crystal & space group & theory & result \\
\hline
TiCu2P & I41/amd & r2SCAN & unit-cell volume (Z = 8) 406.7 Å³ \\
hexagonal RbYO$_2$ & #194 & PBE & unit-cell volume 139.4 Å³; number of formula units Z 2 \\
tetragonal KCo$_2$F$_7$ & #139 & r2SCAN+U & unit-cell volume (Z = 2) 242.2 Å³ \\
Ag2Te3O8 & P212121 & r2SCAN & unit-cell volume 773.2 Å³; number of atoms in the cell 52 \\
tetragonal In$_2$PAs & #115 & r2SCAN & unit-cell volume 108.3 Å³; number of formula units Z 1 \\
NiAg8 & I4/mmm & r2SCAN & unit-cell volume 297.2 Å³; number of formula units Z 2 \\
Li & Fm-3m & PET-MAD-S 1.6 (machine-learned potential) & unit-cell volume (4 atoms) 83.83 Å³ \\
tetragonal BaCu$_2$As$_2$ & #123 & r2SCAN & unit-cell volume (Z = 1) 104.7 Å³ \\
monoclinic Hf$_2$PtS$_6$ & #12 & r2SCAN+D3(BJ) & unit-cell volume (18 atoms) 380.1 Å³ \\
rhombohedral AgIn & #166 & PBEsol & unit-cell volume (hexagonal axes) 120.2 Å³; number of atoms in the cell 6 \\
cubic CdAgRhH$_6$ & #216 & r2SCAN & unit-cell volume (Z = 4) 324.8 Å³; volume per atom 9.023 Å³ \\
Sc2V3O8 & C2/m & r2SCAN & unit-cell volume (26 atoms) 297.7 Å³ \\